Simulation summary

Li2MgGeTe4 (space group I-4) | derived from AMSET without the carriers' screening of phonons (r2SCAN's bands fitted to HSE06's, with spin-orbit coupling), and from the phonons' Boltzmann equation (r2SCAN+rVV10) | peak figure of merit with holes at 600 K for the lattice scaled from 300 K 0.35
CuAlSeS (space group I2_12_12_1) | derived from AMSET without the carriers' screening of phonons (r2SCAN's bands fitted to HSE06's, with spin-orbit coupling), and from the phonons' Boltzmann equation (r2SCAN) | peak figure of merit with holes at 600 K for the lattice scaled from 300 K 0.356
K2PtO2 (space group Immm) | derived from AMSET without the carriers' screening of phonons (r2SCAN's bands fitted to HSE06's, with spin-orbit coupling), and from the phonons' Boltzmann equation (r2SCAN+rVV10) | peak figure of merit with holes at 600 K for the lattice scaled from 300 K 0.0303
NaGaTe2 (space group I4/mcm) | derived from AMSET without the carriers' screening of phonons (r2SCAN's bands fitted to HSE06's, with spin-orbit coupling), and from the phonons' Boltzmann equation (r2SCAN+rVV10) | peak figure of merit with holes at 600 K for the lattice scaled from 300 K 0.73
MgGa2Te4 (space group I-4) | derived from AMSET without the carriers' screening of phonons (r2SCAN's bands fitted to HSE06's, with spin-orbit coupling), and from the phonons' Boltzmann equation (r2SCAN+rVV10) | peak figure of merit with holes at 600 K for the lattice scaled from 300 K 0.344